Compound; Symmetry; measured; Functional; Formation energy per atom [eV atom⁻¹]
ordered Ti0.25Hf0.75B; #25; -; PET-OMAD-S (machine-learned potential); -0.81
BiCa2N3Sr; #65; -; r2SCAN meta-GGA; -0.74
Ca2Au3Ga; R-3m; -; SevenNet-l3i5 (machine-learned potential); -0.64
BaPd2Sb; #59; -; r2SCAN+rVV10; -0.83
Bi4MgO8; P1; -; r2SCAN meta-GGA; -1.37
CdSiP2; I-42d; formation enthalpy -0.2819 eV/atom; BEEF-vdW; -0.20
TiNi2Al; P4/mmm; -; DFT (PBEsol); -0.53
W2RhAg; I4/mmm; -; r2SCAN meta-GGA; 0.44